Computed values

Formula & Space group & Case & Functional & Calculated Eg [eV] \\
\hline
As1 Cd1 Cl1 O2 & P2₁/m & in the CdSbO₂Cl lattice & HSE06 & 3.41 \\
Be1 Cu6 S8 Sn1 & F4̄3m & - & r²SCAN & 0.00 \\
Ca2 Pt1 Rh1 Si2 & P2₁/m & under biaxial strain of +1.5% in the (001) plane & PBEsol & 0.00 \\
rhombohedral Ca3SiO5 & R3m & - & HSE06 & 4.82 \\